{"compound": "KFe2(HSeO3)(SeO3)3", "space_group": "P2", "method": "r²SCAN+U", "density [g/cm³]": 3.90, "energy above competing phases [meV/atom]": -6}
{"compound": "rutile MgF2", "space_group": "P42/mnm", "experiment": "density 3.18 g/cm³ (Irtran-1), cohesive energy 5.082 eV per atom (atomization energy of the solid)", "method": "r²SCAN+rVV10", "density [g/cm³]": 3.21, "energy above competing phases [meV/atom]": -3810, "cohesive energy [eV/atom]": 5.07}
{"compound": "Bi2MnSbO8", "space_group": "Cmmm", "method": "r²SCAN+U", "density [g/cm³]": 7.63}
{"compound": "GdScB4", "space_group": "P6/mmm", "method": "r²SCAN", "density [g/cm³]": 6.06, "cohesive energy [eV/atom]": 6.17, "states at Fermi level [per eV per atom]": 0.307}
{"compound": "glassy 77HfO2·23TiO2", "method": "r²SCAN+rVV10", "remark": "a learned potential made the glass", "density [g/cm³]": 8.39}
{"compound": "Co", "space_group": "Fm-3m", "experiment": "density 8.8 g/cm³ (fcc, 298 K), cohesive energy 440 kJ/mol (fcc, heat of atomization at 298 K)", "method": "r²SCAN", "density [g/cm³]": 9.03, "energy above competing phases [meV/atom]": 6, "cohesive energy [eV/atom]": 4.73, "states at Fermi level [per eV per atom]": 0.62}
{"compound": "double perovskite Ba2MnMoO6", "method": "r²SCAN+U", "density [g/cm³]": 6.28, "energy above competing phases [meV/atom]": -37}
{"compound": "HfPtS4", "space_group": "P1", "method": "r²SCAN+D3(BJ)", "density [g/cm³]": 6.708, "mean distance to the nearest neighbour [Å]": 2.424, "lattice constant a [Å]": 6.842, "lattice constant b [Å]": 6.923, "lattice constant c [Å]": 11.06, "mean distance from the S site to its 3 nearest neighbours [Å]": 2.473}